First-principles data

| crystal | symmetry | method | result |
|---|---|---|---|
| monoclinic sodium metaantimonite (NaSbO$_{2}$) | C2/c, #15 | r2SCAN+rVV10 | cell volume V 238.9 Å³; number of atoms in the cell 16 |
| orthorhombic SnAuCu$_{2}$ | Pmmn, #59 | PBEsol | volume of the unit cell (Z = 2) 123.4 Å³ |
| orthorhombic RhTiGe | Pnma, #62 | r2SCAN | unit cell volume 181.0 Å³; number of formula units Z 4 |
| rhombohedral ordered Sn$_{0.2}$Ge$_{0.8}$Se$_{0.8}$Te$_{0.2}$ | R3m, #160 | r2SCAN+rVV10 | unit cell volume (hexagonal axes, 30 atoms) 738.8 Å³ |